Task: estimate the r²SCAN result for hexagonal GaW₃C₂ (P6₃/mmc).
Answer: volume of the unit cell 148.4 Å³ and number of formula units Z 2

Task: estimate the rVV10 result for MoPtS4 (C2/m).
Answer: conventional cell volume (Z = 2) 233.0 Å³

Task: estimate the MACE-MPA-0 (machine-learned potential) result for trigonal Pt₂RhMo₃ (P3m1).
Answer: cell volume 92.76 Å³, number of formula units Z 1 and volume per atom 15.46 Å³

Task: estimate the PET-MAD-S 1.6 (machine-learned potential) result for Hf3Zr3PtSb2 (P-62m).
Answer: volume of the unit cell (Z = 1) 195.4 Å³ and volume per atom 21.72 Å³

Task: estimate the PBEsol result for tetragonal TiHfPb₂O₆ (P4mm).
Answer: volume of the conventional unit cell 133.4 Å³ and number of formula units Z 1

Task: estimate the PBE+D3(BJ) result for Ga6TeS2Se3 (P321).
Answer: cell volume (24 atoms) 590.7 Å³

Task: estimate the r²SCAN result for tetragonal SnPd₂SrP (I4mm).
Answer: volume of the conventional unit cell (10 atoms) 206.1 Å³

Task: estimate the r²SCAN result for triclinic IrAgO₃ (P-1).
Answer: volume of the conventional unit cell 132.0 Å³, number of formula units Z 2 and volume per atom 13.20 Å³

Q: What does PBE give for Mg4GeSnO8 (P3m1)?
A: The conventional cell volume is 167.0 Å³ and the number of atoms in the cell is 14.

Task: estimate the r²SCAN result for tetragonal Zn₄PdHf₅ (P4/mmm).
Answer: volume of the unit cell (Z = 1) 177.4 Å³

Q: What does PBEsol give for chalcopyrite SnBeAs₂?
A: The conventional cell volume (Z = 4) is 350.3 Å³.

Q: What does r²SCAN give for HfCuGe2 (P4/nmm)?
A: The volume of the unit cell is 129.1 Å³ and the number of atoms in the cell is 8.

Task: estimate the PBEsol result for fcc Co.
Answer: volume of the conventional unit cell (4 atoms) 42.00 Å³

Q: What does PBEsol give for tetragonal LiSbTe₂ (P4mm)?
A: The conventional cell volume is 112.1 Å³ and the number of formula units Z is 1.

Q: What does r2SCAN+rVV10 give for monoclinic MgNa₂SiS₄ (C2)?
A: The volume of the unit cell is 347.8 Å³ and the number of atoms in the cell is 16.

Q: What does PET-MAD-S 1.6 (machine-learned potential) give for cubic TlY₃Si (Pm-3m)?
A: The unit cell volume is 154.5 Å³ and the number of formula units Z is 1.

Task: estimate the PBEsol result for orthorhombic SnSi₃ (Pmn2₁).
Answer: unit-cell volume 185.6 Å³ and number of formula units Z 2

Q: What does PBE give for tetragonal Al₂YTiO₆ (P4/mmm)?
A: The volume of the conventional unit cell (10 atoms) is 98.97 Å³ and the volume per atom is 9.897 Å³.

Task: estimate the HSE06+D3 result for PtGa2SiS6 (P42/m).
Answer: unit cell volume 784.0 Å³ and number of formula units Z 4

Task: estimate the rev-vdW-DF2 result for orthorhombic SF₇B (P2₁2₁2₁).
Answer: unit cell volume (Z = 4) 564.8 Å³

Task: estimate the LDA result for orthorhombic Cd₅S₄Se (Immm).
Answer: cell volume (20 atoms) 399.6 Å³

Task: estimate the r²SCAN result for rhombohedral HfZnF₆ (R-3).
Answer: unit cell volume (hexagonal axes) 347.8 Å³ and number of atoms in the cell 24

Task: estimate the r²SCAN result for BaIr4In2Sn4 (I-42m).
Answer: conventional cell volume (Z = 2) 489.3 Å³

Task: estimate the PBE result for hexagonal MoB₂ (P6₃/mmc).
Answer: unit cell volume (Z = 2) 57.34 Å³ and volume per atom 9.556 Å³